According to PBEsol+DMFT, NiTlTe [#12] (lattice parameters set to NiTlSe values) has a largest screened d-shell local moment in the paramagnetic phase of 0.057 Bohr magnetons, a largest instantaneous d-shell magnetic moment of 0.946 Bohr magnetons and a quasiparticle mass enhancement of 1.171. According to HSE, MgOs₂O₆ [#150] has a calculated minimum direct band gap of 1.20 eV, a density of 9.03 g/cm3 and a signed distance to the hull of all other phases (positive above) of 60 meV per atom.